Computed values

When CuV [P4/mmm] is calculated with PBEsol, the conventional cell volume (Z = 1) is 24.35 Å³.

We ran r²SCAN+rVV10 on indium(I) fluoride (InF) [P4/nmm] and found that its conventional cell volume (Z = 2) is 73.68 Å³.